Computed values

Q: What does r²SCAN+rVV10 give for SnPbSe2 [R-3m, no. 166]?
A: The orientationally averaged coefficient of linear thermal expansion αL at 300 K from fully quasiharmonic r²SCAN calculations is 37.8 ×10⁻⁶ K⁻¹, the percentage of the positive CTE contribution offset by negative-Grüneisen modes at 300 K (r2SCAN) is 0.00 % and the Eα² at 300 K (Young's modulus E, mean linear CTE α from dispersion-corrected r2SCAN) is 55.0 J/(m³ K²).

Task: estimate the PET-OMat-S (machine-learned potential) result for Ni3CoFe(11-20) surface [R3m, no. 160] (slab thickness = 8.6 Å).
Answer: surface energy γ 2.4 J m-2

Task: estimate the DFT-HSE06 result for ScGa2N3 [Imm2].
Answer: calculated min. direct gap 3.797 eV

Q: What does DFT-r2SCAN give for Ga3Pt4IrLa2 [P-4m2, no. 115]?
A: The Re εr at 633 nm wavelength is -6.2 and the absorptive part ε2 of the complex permittivity for 633 nm light is 18.